Calculated properties

r²SCAN gives Y6Ni2Au (Immm, No. 71) a cell volume (36 atoms) of 882.7 Å³. BLYP predicts that Ti6SiAs (Pm-3, No. 200) has a cell volume of 130.7 Å³, a number of formula units Z of 1 and a volume per atom of 16.34 Å³. r²SCAN predicts that IrCdIn (Pmmm) has a cell volume of 63.69 Å³ and a number of formula units Z of 1. GGA-PBEsol predicts that SnPtS4 (Pma2) has a cell volume of 519.9 Å³, a number of atoms in the cell of 24 and a volume per atom of 21.66 Å³. r²SCAN predicts that BaCu4Sb2 (R-3m) has a cell volume (hexagonal axes, 21 atoms) of 431.1 Å³ and a volume per atom of 20.53 Å³. HISS gives Fe8Co4PbGe3 (P-43m, No. 215) (remark: doubtful) a cell volume (Z = 1) of 218.6 Å³ and a volume per atom of 13.66 Å³. MACE-MPA-0 (machine-learned potential) gives BaSrScSbO6 (F-43m) a cell volume of 557.1 Å³, a number of formula units Z of 4 and a volume per atom of 13.93 Å³. GGA-PBE gives MgCuGe (P4/nmm, No. 129) a cell volume (6 atoms) of 101.0 Å³. GGA-PBEsol predicts that LiSe (Immm, No. 71) has a cell volume (8 atoms) of 150.3 Å³. r²SCAN gives Mg3Co4ZnGe3Sb (P4/nmm, No. 129) a cell volume (24 atoms) of 377.5 Å³. PBEsol+SOC predicts that CaAl2S4 (I422, No. 97) has a cell volume of 296.4 Å³ and a number of atoms in the cell of 14. rev-vdW-DF2 gives Ge2TeI2 (R-3m, No. 166) a cell volume (hexagonal axes, Z = 3) of 483.3 Å³. TPSS gives Pb2SSe (P4/mmm, No. 123) a cell volume (4 atoms) of 112.3 Å³ and a volume per atom of 28.09 Å³. AM05 predicts that V3In (Pm-3n, No. 223) has a cell volume of 117.8 Å³ and a number of formula units Z of 2. r²SCAN gives Sc6In2ON (P4/mmm, No. 123) a cell volume of 176.7 Å³ and a number of atoms in the cell of 10. rigid-ion Morse (force field) gives rhombohedral BaTiO3 (R3m, No. 160) (remark: doubtful) a cell volume (hexagonal axes, 15 atoms) of 192.4 Å³.